At the HSE06 level, beryllium replacing silicon complexed with oxygen replacing carbon in 4H-silicon carbide (remark: shallow levels aren't counted) shows a charge state stable across the entire band gap of 0 e.